Calculated properties

Calculations on electrons in HfS2O8 (Pnma) with r2SCAN+SOC yield a Seebeck coefficient (1e+18 cm⁻³ doping, 900 K) of -758 μV K⁻¹, a Seebeck coefficient (1e+19 cm⁻³ doping, 900 K) of -559 μV K⁻¹, a Seebeck coefficient (1e+20 cm⁻³ doping, 900 K) of -361 μV K⁻¹ and a Seebeck coefficient (1e+21 cm⁻³ doping, 900 K) of -165 μV K⁻¹.